{"formula": "wurtzite GaN", "case": "complex formed by gallium-site magnesium and gallium-site magnesium", "xc": "HSE", "binding energy ((Mg_Ga–Mg_Ga)′ from Mg_Ga′ + Mg_Ga^×, positive means attraction) [eV]": 0.25, "binding energy ((Mg_Ga–Mg_Ga)′′ from Mg_Ga′ + Mg_Ga′, positive means attraction) [eV]": -0.51}
{"formula": "C", "sg": "Fd-3m", "case": "Mg on C's site next to N on C's site", "xc": "HSE", "binding energy ((Mg_C–N_C)^• from Mg_C^× + N_C^•, positive means attraction) [eV]": 3.21, "binding energy ((Mg_C–N_C)^× from Mg_C′ + N_C^•, positive means attraction) [eV]": 3.99, "binding energy ((Mg_C–N_C)′ from Mg_C′′ + N_C^•, positive means attraction) [eV]": 4.79}
{"formula": "diamond cubic Si", "case": "gold–vacancy pair", "xc": "HSE", "binding energy ((Au_Si–Vac_Si)′ from Au_Si′ + Vac_Si^×, positive means attraction) [eV]": 3.86}
{"formula": "polar orthorhombic HfO2", "sg": "Pca2_1, orthorhombic", "case": "complex formed by hafnium-site titanium and a hafnium vacancy defect", "xc": "HSE", "remark": "Ti_Hf–v_Hf can rearrange into a lower defect; v_Hf can rearrange into a lower defect", "binding energy ((Ti_Hf–Vac_Hf)′′ from Ti_Hf^× + Vac_Hf′′, positive means attraction) [eV]": 0.51}
{"formula": "4H-SiC", "case": "complex formed by silicon-site beryllium and a hydrogen interstitial", "xc": "r²SCAN", "binding energy ((Be_Si–H_i)′ from Be_Si′′ + H_i^•, positive means attraction) [eV]": 2.99}
{"formula": "zinc blende ZnSe", "case": "complex formed by zinc-site indium and selenium-site nitrogen", "xc": "r²SCAN", "binding energy ((In_Zn–N_Se)^× from In_Zn^• + N_Se′, positive means attraction) [eV]": 0.66}
{"formula": "bixbyite In2O3", "case": "complex formed by indium-site tin and a fluorine interstitial", "xc": "HSE", "remark": "F_i can rearrange into a lower defect", "binding energy (E_F = E_v + E_g/2, positive means attraction) [eV]": 0.45, "binding energy (n-type limit, E_F = E_c, positive means attraction) [eV]": 0.45, "binding energy (neutral pair from neutral constituents, positive means attraction) [eV]": 2.06}
{"formula": "rutile GeO2", "sg": "P4_2/mnm, tetragonal", "case": "complex formed by an oxygen vacancy defect and a hydrogen interstitial", "xc": "r²SCAN", "binding energy ((Vac_O–H_i)^••• from Vac_O^•• + H_i^•, positive means attraction) [eV]": -0.50}
{"formula": "zinc blende GaAs", "case": "complex formed by arsenic-site nitrogen and a hydrogen interstitial", "xc": "r²SCAN", "remark": "the host may rearrange around N_As–H_i(-1)", "binding energy ((N_As–H_i)′ from N_As^× + H_i′, positive means attraction) [eV]": 1.02}
{"formula": "α-quartz SiO2", "sg": "P3_221, trigonal", "case": "complex formed by oxygen-site sulfur and silicon-site tin", "xc": "HSE", "remark": "S_O–Sn_Si(+3) may not be converged; S_O(+2) may not be converged; the host may rearrange around S_O(+2)", "binding energy (p-type limit, E_F = E_v, positive means attraction) [eV]": 2.73}
{"formula": "monoclinic ZrO2", "sg": "P2_1/c, monoclinic", "case": "complex formed by zirconium-site calcium and zirconium-site calcium", "xc": "HSE", "remark": "the host may rearrange around Ca_Zr–Ca_Zr(0); the host may rearrange around Ca_Zr(0)", "binding energy ((Ca_Zr–Ca_Zr)^× from Ca_Zr^× + Ca_Zr^×, positive means attraction) [eV]": 0.28}
{"formula": "β-Ga2O3", "sg": "C2/m", "case": "Ca on Ga's site next to N on O's site", "xc": "PBE0", "remark": "Ca_Ga–N_O(+1) has rearranged away from the named sites; the host may rearrange around Ca_Ga–N_O(+1)", "binding energy ((Ca_Ga–N_O)^• from Ca_Ga′ + N_O^••, positive means attraction) [eV]": 1.13}
{"formula": "hexagonal La2O3", "sg": "P-3m1", "case": "N on O's site next to a vacancy of O", "xc": "PBE0", "remark": "a level of N_O–v_O may be missing", "binding energy ((N_O–Vac_O)^•• from N_O^× + Vac_O^••, positive means attraction) [eV]": -0.03, "binding energy ((N_O–Vac_O)^• from N_O′ + Vac_O^••, positive means attraction) [eV]": 0.31, "binding energy ((N_O–Vac_O)^× from N_O′ + Vac_O^•, positive means attraction) [eV]": 0.18, "binding energy ((N_O–Vac_O)′ from N_O′ + Vac_O^×, positive means attraction) [eV]": 0.00}
{"formula": "sinoite (Si2N2O)", "case": "complex formed by oxygen-site fluorine and oxygen-site fluorine", "xc": "r²SCAN", "binding energy ((F_O–F_O)^•• from F_O^• + F_O^•, positive means attraction) [eV]": -0.47, "binding energy ((F_O–F_O)^× from F_O′ + F_O^•, positive means attraction) [eV]": 0.71, "binding energy ((F_O–F_O)′′ from F_O′ + F_O′, positive means attraction) [eV]": -0.46}
{"formula": "beta-Si3N4", "case": "complex formed by silicon-site aluminum and nitrogen-site oxygen", "xc": "PBE0", "remark": "the host may rearrange around Al_Si–O_N(-2); the host may rearrange around O_N(-1)", "binding energy ((Al_Si–O_N)′′ from Al_Si′ + O_N′, positive means attraction) [eV]": -0.24}
{"formula": "wurtzite AlN", "sg": "P63mc", "case": "S on N's site next to Si on Al's site", "xc": "PBE0", "binding energy ((S_N–Si_Al)^•• from S_N^• + Si_Al^•, positive means attraction) [eV]": -0.68, "binding energy ((S_N–Si_Al)^• from S_N^× + Si_Al^•, positive means attraction) [eV]": 0.43}
{"formula": "zircon (ZrSiO4)", "case": "complex formed by oxygen-site fluorine and a hydrogen interstitial", "xc": "HSE", "binding energy (p-type limit, E_F = E_v, positive means attraction) [eV]": -0.23, "binding energy (E_F = E_v + E_g/2, positive means attraction) [eV]": -0.23, "binding energy (neutral pair from neutral constituents, positive means attraction) [eV]": 3.44}
{"formula": "zinc blende SiGe", "case": "complex formed by silicon-site arsenic and a silicon vacancy defect, alloy with ordered site occupancy", "xc": "r²SCAN", "remark": "As_Si–v_Si(-1) can rearrange into a lower defect", "binding energy ((As_Si–Vac_Si)′ from As_Si^• + Vac_Si′′, positive means attraction) [eV]": 0.75}
{"formula": "molybdenite (MoS2)", "sg": "P6_3/mmc, hexagonal", "case": "sulfur divacancy", "xc": "HSE", "binding energy ((Vac_S–Vac_S)^× from Vac_S^× + Vac_S^×, positive means attraction) [eV]": 0.01, "binding energy ((Vac_S–Vac_S)′ from Vac_S′ + Vac_S^×, positive means attraction) [eV]": 0.09}
{"formula": "HfZrO4", "sg": "Pc, monoclinic", "case": "complex formed by hafnium-site tungsten and a zirconium vacancy defect, alloy with ordered site occupancy", "xc": "r²SCAN", "remark": "some electrons of W_Hf–v_Zr(-7) may be the host's own; W_Hf–v_Zr(-7) may not be converged; some electrons of W_Hf(-3) may be the host's own; v_Zr can rearrange into a lower defect; a level of W_Hf–v_Zr may be missing", "binding energy ((W_Hf–Vac_Zr)′′′′′′′ from W_Hf′′′ + Vac_Zr′′′′, positive means attraction) [eV]": -1.12}
{"formula": "h-BN", "case": "complex formed by a boron-on-nitrogen antisite and a nitrogen vacancy defect", "xc": "HSE", "remark": "B_N–v_N(-2) has rearranged away from the named sites", "binding energy (n-type limit, E_F = E_c, positive means attraction) [eV]": 0.07}
{"formula": "zinc-blende GaP", "sg": "F-43m", "case": "O on P's site next to S on P's site", "xc": "HSE", "remark": "the host may rearrange around O_P–S_P(0)", "binding energy (E_F = E_v + E_g/2, positive means attraction) [eV]": 0.36, "binding energy (n-type limit, E_F = E_c, positive means attraction) [eV]": 0.98, "binding energy (neutral pair from neutral constituents, positive means attraction) [eV]": 1.74}
{"formula": "hafnon (HfSiO4)", "case": "complex formed by oxygen-site fluorine and a hydrogen interstitial", "xc": "PBE0", "remark": "the host may rearrange around F_O–H_i(-2); the host may rearrange around F_O(-1)", "binding energy ((F_O–H_i)′′ from F_O′ + H_i′, positive means attraction) [eV]": -0.35}
{"formula": "C-type Y2O3", "case": "complex formed by yttrium-site germanium and a hydrogen interstitial", "xc": "HSE", "remark": "some electrons of Ge_Y–H_i(-4) may be the host's own; some electrons of Ge_Y(-3) may be the host's own", "binding energy (n-type limit, E_F = E_c, positive means attraction) [eV]": -0.70}
{"formula": "2H-WS2", "case": "complex formed by tungsten-site niobium and sulfur-site oxygen", "xc": "r²SCAN", "binding energy ((Nb_W–O_S)′ from Nb_W′ + O_S^×, positive means attraction) [eV]": 0.18}
{"formula": "rutile TiO2", "case": "complex formed by oxygen-site fluorine and a titanium vacancy defect", "xc": "HSE", "remark": "sensitive to the host's soft mode; the host may rearrange around F_O–v_Ti(0); F_O–v_Ti can rearrange into a lower defect; the host may rearrange around v_Ti(0)", "binding energy (neutral pair from neutral constituents, positive means attraction) [eV]": 2.08}
{"formula": "α-Al2O3", "case": "complex formed by aluminum-site carbon and aluminum-site zinc", "xc": "PBE0", "binding energy ((C_Al–Zn_Al)^••• from C_Al^•• + Zn_Al^•, positive means attraction) [eV]": 0.51, "binding energy ((C_Al–Zn_Al)^•• from C_Al^•• + Zn_Al^×, positive means attraction) [eV]": 0.85, "binding energy ((C_Al–Zn_Al)^• from C_Al^• + Zn_Al^×, positive means attraction) [eV]": 0.90, "binding energy ((C_Al–Zn_Al)^× from C_Al^• + Zn_Al′, positive means attraction) [eV]": 0.81, "binding energy ((C_Al–Zn_Al)′ from C_Al^× + Zn_Al′, positive means attraction) [eV]": 0.37, "binding energy ((C_Al–Zn_Al)′′ from C_Al′ + Zn_Al′, positive means attraction) [eV]": -0.03}
{"formula": "monoclinic InGaZnO4", "sg": "P2/m, monoclinic", "case": "complex formed by zinc-site aluminum and oxygen-site nitrogen, alloy with ordered site occupancy", "xc": "HSE", "binding energy ((Al_Zn–N_O)^• from Al_Zn^• + N_O^×, positive means attraction) [eV]": -0.02, "binding energy ((Al_Zn–N_O)^× from Al_Zn^• + N_O′, positive means attraction) [eV]": 0.77}
{"formula": "cubic CaF2", "sg": "Fm-3m, cubic", "case": "complex formed by calcium-site lanthanum and calcium-site yttrium", "xc": "HSE", "remark": "the host may rearrange around La_Ca–Y_Ca(-1); the host may rearrange around La_Ca(-2); some electrons of La_Ca(-2) may be the host's own; a lower state of La_Ca(-2) may be missing; the host may rearrange around Y_Ca(-1)", "binding energy (n-type limit, E_F = E_c, positive means attraction) [eV]": 0.45}